Calculated properties

Task: estimate the HSE result for a Va(Cs)^{0} center in orthorhombic CsKZnSn (No. 40) (32-atom simulation cell, with respect to the elemental phases) (remark: doubtful: it includes the strain energy of another functional's geometry).
Answer: formation energy 1.01 eV

Task: estimate the r²SCAN result for BaY2AgAu2In3 (Amm2).
Answer: width of hyperbolic range 0.00 eV and mean interband ε2 from 800 to 2500 nm 39

Q: What does r²SCAN give for tetragonal HfPt6Zn (No. 123)?
A: The mean Bader charge (Hf) is 2.01 e, the mean Bader charge (Pt) is -0.46 e and the mean Bader charge (Zn) is 0.76 e.

Q: What does r²SCAN give for Zr2Rh5Ga (Pbam)?
A: The formation energy is -0.90 eV per atom.